Computed values

La6Fe9Al5 in I4/mcm, (001) surface by RPBE (remark: on (001), next to La) => barrier to splitting adsorbed N2 in RPBE 1.13 eV